Computed values

According to r2SCAN+D3(BJ)-ATM, SnS2 (P42/nmc) has a cell volume of 156.4 Å³ and a number of formula units Z of 2.

According to r2SCAN meta-GGA, FeS (iron sulfide) (Fmmm, orthorhombic) has a volume of the conventional unit cell of 1210 Å³, a number of formula units Z of 32 and a volume per atom of 18.90 Å³.